Calculated properties

According to r2SCAN, AgSr in Pnma has a net spin moment of 0.00 μ_B/atom.